CuZnBS3 (C2221) / HSE06 / calculated band gap: 2.98 eV
Cs4GeBr3Cl3 (R3c, rhombohedral) / r²SCAN+rVV10 / density: 3.68 g/cm³ / cohesive energy: 3.24 eV/atom
KF (Fm-3m) / PBE (remark: doubtful) / hole mass (harmonic mean over directions): 2.954 m_e
Fe3Ag (Pm-3m, cubic) / PBE / net moment: 1.94 μB per atom
zincblende Si0.5Ge0.5, +1% biaxial strain in the (001) plane / PBEsol / hole mass (harmonic mean over directions): 0.136 m_e / shear modulus (Hill average): 56.62 GPa / Young's modulus (Hill average): 136.3 GPa / energy relative to the unstrained cell: 1.936 meV/atom / mean in-plane stress, positive in tension: 1.488 GPa
VI2 (Pnma, orthorhombic), transition: Curie / r²SCAN+rVV10 fit to orders, Monte Carlo / Curie temperature by the fit to orders: 55 K
HfGeO4 (I41md, tetragonal) / PBEsol / mean electron mass: 0.33 electron masses
InSBr (Pmmn) / optB86b-vdW / net moment: 0.00 μB per atom
CaMgPb2 (P4/mmm, tetragonal) / r2SCAN / share of sunlight that a flat surface absorbs: 23 % / plasmonic quality −ε1/ε2 at 633 nm: 1.46 / reflectance at 633 nm: 77 % / transmittance of daylight through a film 10 nm thick: 38 % / contrast of the reflectance between polarisations at 633 nm: 19 points
GdCu5 (P6/mmm) / PBE / largest atomic moment: 6.95 μB / magnetisation: 0.00 T / size of the spin polarisation at Fermi level: 0.0 % / lead of parallel spins over the best other order: -2 meV per magnetic atom
BaAl2Si2O8 (P-3c1, trigonal) / PBEsol / density: 3.29 g/cm³ [experiment: BaAl2Si2O8 (celsian, monoclinic, C2/c): density 3.4 g/cm³]
ordered Ga0.5Al0.5N (11-20) (P3m1, trigonal), 6.3 Å film / PBEsol+D3(BJ) (remark: doubtful: it includes the strain energy of another functional's geometry) / surface energy: 2.50 J/m²
Ca2H(BH4)3 (C2, monoclinic) / r2SCAN / volume: 9.6 Å³ per atom
ScAl3O6 (R3, rhombohedral) / r2SCAN / volume: 9.2 Å³ per atom
LuUO4 (P4/mmm, tetragonal) / r2SCAN / density: 10.72 g/cm³ / cohesive energy: 7.26 eV/atom / states at Fermi level: 0.16 per eV per atom
ordered Rb0.5K0.5FeO2 (C2221, orthorhombic), transition: Curie / r²SCAN fit to orders, mean field / mean-field Curie temperature by the fit to orders: 1884 K
WSe2 grown at 1100 °C with anion share 0.8, incorporating 20% WS2 and 10^20.61 tantalum atoms per cm³ / VASP (PBEsol with hybrid band edges) (remark: an upper limit) / log10 of the compensating charge per cm³: 12
CaH(BH4) (Pmn21, orthorhombic) / r2SCAN / density: 1.53 g/cm³ / energy above competing phases: 19 meV/atom / cohesive energy: 3.29 eV/atom
SbFeO2F2 (C2/c), +2% biaxial strain in the (100) plane / PBEsol / largest spin moment on one atom: 3.718 μB / energy relative to the unstrained cell: 3.137 meV/atom / mean in-plane stress, positive in tension: 2.238 GPa
ordered InSe0.5S0.5 (P-6m2, hexagonal) / LDA / hole mass (harmonic mean over directions): 0.119 m_e
wurtzite CdTe (P63mc, hexagonal) / r²SCAN+rVV10 / density: 5.75 g/cm³ / energy above competing phases: -285 meV/atom / cohesive energy: 2.43 eV/atom [experiment: density 5.9 g/cm³ (wurtzite, 300 K); CdTe (F-43m): cohesive energy 2.2 eV per atom]
alpha-LiH2N (I-4), neutral Li vacancy (14-fold site), 32-atom cell, from the pure elements / r²SCAN+D3(BJ) (remark: doubtful: it includes the strain energy of another functional's geometry) / defect formation energy: 3.78 eV
Si, doped with 10^20.16 cm⁻³ B, grown at 1200 °C / HSE (25% exact exchange in Si, 33% in Ge) defect energies with mass action / log10 of the holes per cm³: 20.16 / log10 of the solubility per cm³: 19.68 / supersaturation: 0.270 eV
ZnSeS2 (Ama2, orthorhombic) / r2SCAN / energy of formation: -0.34 eV per atom